DFT results

Pm-3m Mg3NF3(100) on P63/mmc InSe(0001); r²SCAN+rVV10 with HSE06 band edges; valence band discontinuity ΔEv (positive if higher in Mg3NF3): -0.38 eV; conduction band discontinuity ΔEc (positive if higher in Mg3NF3): 3.98 eV
cubic Cu3VS4(100)/cubic Si(100); r²SCAN+rVV10 with HSE06 band edges; valence band discontinuity ΔEv (positive if higher in Cu3VS4): -0.333 eV; conduction band discontinuity ΔEc (positive if higher in Cu3VS4): 0.553 eV
cubic ScPdSb(110)/cubic Ba2MgWO6(110); r²SCAN+rVV10 with HSE06 band edges; valence band discontinuity ΔEv (positive if higher in ScPdSb): 4.04 eV; conduction band discontinuity ΔEc (positive if higher in ScPdSb): 0.152 eV
F-43m InP(110) on P-4m2 InGaP2(112) [zincblende (110)], fit 2; r²SCAN+rVV10 (remark: not checked against measurements); valence band discontinuity ΔEv (positive if higher in InP): 0.02 eV; conduction band discontinuity ΔEc (positive if higher in InP): -0.31 eV
F-43m BAs(110) on Pnma LaLuO3(100); r²SCAN+rVV10 with HSE06 band edges; valence band discontinuity ΔEv (positive if higher in BAs): 3.61 eV; conduction band discontinuity ΔEc (positive if higher in BAs): -1.19 eV
tetragonal AgInSe2(110)/tetragonal CdGeAs2(110); r²SCAN+rVV10 with HSE06 band edges (remark: not checked against measurements); valence band discontinuity ΔEv (positive if higher in AgInSe2): -0.51 eV; conduction band discontinuity ΔEc (positive if higher in AgInSe2): -0.08 eV
I41/amd ZrSiO4(100) on F-43m InAs(110); r²SCAN+rVV10 with HSE06 band edges; valence band discontinuity ΔEv (positive if higher in ZrSiO4): -3.74 eV; conduction band discontinuity ΔEc (positive if higher in ZrSiO4): 2.46 eV
α-SrTa2O6(101)/cubic Cs2TeCl6(111); r²SCAN+rVV10 with HSE06 band edges; valence band discontinuity ΔEv (positive if higher in SrTa2O6): -0.12 eV; conduction band discontinuity ΔEc (positive if higher in SrTa2O6): 1.50 eV
P63/m AcBr3(10-10) on Cmce FeSi2(010); r²SCAN+rVV10 with HSE06 band edges; valence band discontinuity ΔEv (positive if higher in AcBr3): -2.43 eV; conduction band discontinuity ΔEc (positive if higher in AcBr3): 0.87 eV
R-3m KSmS2(10-14) on C2/m SrBi2O4(100); r²SCAN+rVV10 with HSE06 band edges (remark: 4f levels left out); valence band discontinuity ΔEv (positive if higher in KSmS2): 0.57 eV; conduction band discontinuity ΔEc (positive if higher in KSmS2): 0.13 eV
half-Heusler HoNiSb(110)/tetragonal NbO2(100); r²SCAN+rVV10 with HSE06 band edges (remark: 4f levels left out); valence band discontinuity ΔEv (positive if higher in HoNiSb): 0.91 eV; conduction band discontinuity ΔEc (positive if higher in HoNiSb): -0.19 eV
cubic pyrochlore Ca2Ta2O7(100)/tetragonal Ca4As2O(001); r²SCAN+rVV10 with HSE06 band edges; valence band discontinuity ΔEv (positive if higher in Ca2Ta2O7): -2.17 eV; conduction band discontinuity ΔEc (positive if higher in Ca2Ta2O7): -0.319 eV
cubic CdSe(110)/inverse perovskite K3AuO(110), lattice match 2; r²SCAN+rVV10 with HSE06 band edges; valence band discontinuity ΔEv (positive if higher in CdSe): -0.931 eV; conduction band discontinuity ΔEc (positive if higher in CdSe): -0.948 eV
I-42d AgInTe2(001) on P-4m2 HgCdTe2(001) [zincblende (100)]; HSE06 hybrid DFT (remark: not checked against measurements); valence band discontinuity ΔEv (positive if higher in AgInTe2): 0.19 eV; conduction band discontinuity ΔEc (positive if higher in AgInTe2): 0.54 eV
cubic LiCl(100)/trigonal AgScSe2(10-14); r²SCAN+rVV10 with HSE06 band edges; valence band discontinuity ΔEv (positive if higher in LiCl): -3.59 eV; conduction band discontinuity ΔEc (positive if higher in LiCl): 2.95 eV
hexagonal BaNiO3(10-10)/wurtzite-derived Mg2PN3(100); r²SCAN+rVV10 with HSE06 band edges; valence band discontinuity ΔEv (positive if higher in BaNiO3): -2.08 eV; conduction band discontinuity ΔEc (positive if higher in BaNiO3): -4.04 eV
Pm-3m KZnF3(100) on Pnma PbBi2S4(001); r²SCAN+rVV10 with HSE06 band edges; valence band discontinuity ΔEv (positive if higher in KZnF3): -2.38 eV; conduction band discontinuity ΔEc (positive if higher in KZnF3): 2.71 eV
cubic GaP(100)/pyrochlore La2Sn2O7(100); r²SCAN+rVV10 with HSE06 band edges; valence band discontinuity ΔEv (positive if higher in GaP): 2.82 eV; conduction band discontinuity ΔEc (positive if higher in GaP): 0.591 eV
γ-Li3PO4(100)/orthorhombic Mg2SiO4(100); r²SCAN+rVV10 with HSE06 band edges; valence band discontinuity ΔEv (positive if higher in Li3PO4): -0.991 eV; conduction band discontinuity ΔEc (positive if higher in Li3PO4): 0.191 eV
monoclinic LaNbO4(22-1)/rhombohedral InSe(0001); r²SCAN+rVV10 with HSE06 band edges; valence band discontinuity ΔEv (positive if higher in LaNbO4): -2.16 eV; conduction band discontinuity ΔEc (positive if higher in LaNbO4): 1.98 eV
orthorhombic Ca2Ga2O5(110)/rhombohedral RbLaO2(10-14); r²SCAN+rVV10 with HSE06 band edges; valence band discontinuity ΔEv (positive if higher in Ca2Ga2O5): -0.0407 eV; conduction band discontinuity ΔEc (positive if higher in Ca2Ga2O5): -0.782 eV
cubic Li2Te(111)/cubic K2Se(111); r²SCAN+rVV10 with HSE06 band edges; valence band discontinuity ΔEv (positive if higher in Li2Te): 0.59 eV; conduction band discontinuity ΔEc (positive if higher in Li2Te): 0.55 eV
cubic CdTe(110)/rhombohedral GaBO3(10-11); r²SCAN+rVV10 with HSE06 band edges; valence band discontinuity ΔEv (positive if higher in CdTe): 3.27 eV; conduction band discontinuity ΔEc (positive if higher in CdTe): -1.75 eV
tetragonal Ga2AsP(001) [zincblende (100)]/t-ZrO2(001); r²SCAN+rVV10 with HSE06 band edges; valence band discontinuity ΔEv (positive if higher in Ga2AsP): 4.25 eV; conduction band discontinuity ΔEc (positive if higher in Ga2AsP): 0.316 eV
Pmc21 AlInN2(010) [wurtzite (10-10)] on R-3m SrZrN2(10-14); r²SCAN+rVV10 with HSE06 band edges; valence band discontinuity ΔEv (positive if higher in AlInN2): -0.59 eV; conduction band discontinuity ΔEc (positive if higher in AlInN2): 0.78 eV
tetragonal CuGaSe2(101)/tetragonal ZnGeP2(101), lattice match 2; HSE06 hybrid DFT (remark: this method missed its lab check); valence band discontinuity ΔEv (positive if higher in CuGaSe2): -0.19 eV; conduction band discontinuity ΔEc (positive if higher in CuGaSe2): -0.68 eV
cubic Bi4Si3O12(110)/trigonal Hf2N2S(01-11); r²SCAN+rVV10 with HSE06 band edges; valence band discontinuity ΔEv (positive if higher in Bi4Si3O12): -1.97 eV
Fm-3m CaO(100) on Pa-3 FeS2(100); r²SCAN+rVV10 with HSE06 band edges; valence band discontinuity ΔEv (positive if higher in CaO): 0.574 eV; conduction band discontinuity ΔEc (positive if higher in CaO): 3.65 eV
cubic LiCl(100)/tetragonal Ba2ZrO4(001); r²SCAN+rVV10 with HSE06 band edges; valence band discontinuity ΔEv (positive if higher in LiCl): -0.332 eV; conduction band discontinuity ΔEc (positive if higher in LiCl): 2.95 eV
tetragonal HgCdTe2(001) [zincblende (100)]/stannite-type Cu2CdSnTe4(001); r²SCAN+rVV10 with HSE06 band edges; valence band discontinuity ΔEv (positive if higher in HgCdTe2): 0.14 eV; conduction band discontinuity ΔEc (positive if higher in HgCdTe2): 0.06 eV
Pnma NdScO3(100) on Amm2 BaTiO3(010), fit 2; r²SCAN+rVV10 with HSE06 band edges (remark: 4f levels left out); valence band discontinuity ΔEv (positive if higher in NdScO3): -0.0422 eV; conduction band discontinuity ΔEc (positive if higher in NdScO3): 2.56 eV
tetragonal CsAgO(101)/monoclinic B4C(010); r²SCAN+rVV10 with HSE06 band edges; valence band discontinuity ΔEv (positive if higher in CsAgO): -0.47 eV; conduction band discontinuity ΔEc (positive if higher in CsAgO): -1.52 eV